Simulation summary

* Bi3SnIF (P-3m1): r2SCAN+rVV10 magnetic moment 0.00 μB/formula unit
* rhombohedral GaPd3Li4 (R3m): r²SCAN magnetic moment 0.00 μB/formula unit
* V7Co (Im-3m): r²SCAN magnetic moment 0.87 μB/formula unit
* tetragonal CaLi2SiO4 (I-42m): r2SCAN+rVV10 magnetic moment 0.00 μB/formula unit
* cubic Al2RhLi (Fm-3m): GGA-PBEsol magnetic moment 0.00 μB/formula unit
* orthorhombic BaKBN2 (Cmcm): r²SCAN magnetic moment 0.00 μB/formula unit
* CaMgRhH6 (F-43m): r²SCAN magnetic moment 0.00 μB/formula unit
* orthorhombic AuGd (Cmcm): r²SCAN magnetic moment 0.00 μB/formula unit
* trigonal InCuAs2Se6 (P31c): r²SCAN magnetic moment 0.00 μB/formula unit
* tetragonal Mg3Sc (P4/mmm): r²SCAN magnetic moment 0.6 μB/formula unit
* tetragonal Al2GaFeLa (P4/mmm): r²SCAN magnetic moment 0.00 μB/formula unit
* Nb4N5 (P-3m1): r²SCAN magnetic moment 0.00 μB/formula unit
* hexagonal Hf3Mg5 (P-6m2): r²SCAN magnetic moment 0.00 μB/formula unit
* tetragonal PdCaF4 (I4/mcm): r2SCAN+rVV10 magnetic moment 0.00 μB/formula unit
* K4ZnOS2 (P21/c): HSE magnetic moment 0.00 μB/formula unit
* tetragonal ScFe2MoN (P4/mmm): optB88-vdW magnetic moment 0.00 μB/formula unit
* monoclinic CuBa2O2I (C2/m): r2SCAN+rVV10 magnetic moment 0.00 μB/formula unit
* triclinic AmB2O4Cl (P-1): r²SCAN magnetic moment 6.0 μB/formula unit
* rhombohedral PtMgF6 (R-3): r²SCAN magnetic moment 0.00 μB/formula unit
* orthorhombic BeLiBrCl2 (Cmc2_1): GGA-PBE magnetic moment 0.00 μB/formula unit
* Cs10Cu9Br6Cl14 (Cmm2): r²SCAN magnetic moment 0.00 μB/formula unit
* triclinic FeSCl7 (P1): HSE06+D3(BJ) (remark: another spin order may be lower) magnetic moment 5.00 μB/formula unit
* tetragonal PdCo2Ca3N2 (P-4m2): r²SCAN magnetic moment 0.00 μB/formula unit
* monoclinic Ti12HfNiO28 (C2/m): r2SCAN+U magnetic moment 0.00 μB/formula unit